Computed values

[optB88-vdW] YMn2O6 (P-31m): density of states N(E) averaged over approximately EF ± 0.2 eV = 0.556 states/eV per atom, spin polarisation of the electronic states near the Fermi level = 100 %, maximum local spin moment = 2.382 μB